We ran r2SCAN on RuLi₃Na₂O₄ (C2) and found that its conventional cell volume (Z = 2) is 231.6 Å³.
We ran r2SCANh on 312 MAX phase Ti₃GeC₂ and found that its volume of the conventional unit cell is 146.0 Å³ and its number of formula units Z is 2.
When PtNi₃Si₂ (P4mm) is calculated with r2SCAN, the unit cell volume is 72.06 Å³ and the number of formula units Z is 1.
When Al₂Co₄SrGe₂ (P4/mmm) is calculated with r2SCAN, the cell volume (9 atoms) is 133.4 Å³.
When ZnSrBaTeO₆ (F4̄3m) is calculated with LDA+U, the unit cell volume is 501.9 Å³, the number of atoms in the cell is 40 and the volume per atom is 12.55 Å³.
We ran r2SCAN on Al₅As₃Sb₂ (Imm2) (remark: doubtful: two programs disagree under PBEsol) and found that its cell volume is 506.9 Å³, its number of formula units Z is 2 and its volume per atom is 25.35 Å³.
We ran r2SCAN on Mn₈CaBaAs₄ (P2/m) (remark: doubtful: the cells may be in different spin or electronic states, so their differences needn't come from the stated change) and found that its unit-cell volume (14 atoms) is 283.1 Å³.
When Rh₇GaBa₈F₄₀ (P1̄) is calculated with r2SCAN, the cell volume is 795.2 Å³ and the number of formula units Z is 1.
We ran PBE0 on FeMnCuO₄ (P4₁22) and found that its unit cell volume is 300.4 Å³, its number of formula units Z is 4 and its volume per atom is 10.73 Å³.
When rock salt cadmium sulphide is calculated with PBEsol, the cell volume is 157.2 Å³ and the number of formula units Z is 4.
When ZrSi₂N₄ (Pm) is calculated with PBE, the volume of the unit cell (Z = 2) is 174.1 Å³ and the volume per atom is 12.43 Å³.
When ScCa₃NSb₂ (Immm) is calculated with BEEF-vdW, the unit cell volume (14 atoms) is 347.7 Å³ and the volume per atom is 24.83 Å³.
When LiNbO3-type lithium tantalate is calculated with vdW-DF-C09, the unit cell volume (hexagonal axes) is 317.0 Å³ and the number of formula units Z is 6.
When ZrZn₂O₄ (Fd3̄m) is calculated with PET-MAD-S 1.6 (machine-learned potential), the cell volume (Z = 8) is 652.5 Å³.
When ZnMn₃O₄ (P4̄3m) is calculated with HISS (remark: not the ground state), the volume of the unit cell (8 atoms) is 104.6 Å³.
We ran rVV10 on At₂BrCl₅ (Cm) and found that its unit-cell volume is 508.1 Å³ and its number of formula units Z is 2.